According to r2SCAN meta-GGA, ordered CdTe₀.₂₅Se₀.₇₅ (Pmm2, #25) has a band edge's slope at 300 K (conduction edge at a fixed lattice) of -0.12 meV/K, a band edge's zero point shift (conduction edge at a fixed lattice) of -17 meV and a band edge's shift at 300 K (conduction edge at a fixed lattice) of -48 meV.